First-principles data

compound; symmetry; theory; result
CoRhPd6; Fm-3m; r2SCAN meta-GGA; "conventional cell volume 465.0 Å³; number of atoms in the cell 32"
Ca2SnBr6; P-31m; r2SCAN+rVV10; unit-cell volume (Z = 1) 294.8 Å³
BaSr3Pd2Au; R3m; PET-OMAD-S (machine-learned potential); "volume of the conventional unit cell (hexagonal axes) 626.4 Å³; number of atoms in the cell 21; volume per atom 29.83 Å³"
Ga3P2N; P3m1; PBEsol+D3(BJ); "conventional cell volume 100.0 Å³; number of atoms in the cell 6; volume per atom 16.67 Å³"